Computed values

RuSnSr2O6 in P4/mmm by LDA (remark: doubtful) → unit cell volume (10 atoms) 124.7 Å³
CdAsBr in P2_1/m by rVV10 → unit cell volume (Z = 2) 175.9 Å³, volume per atom 29.31 Å³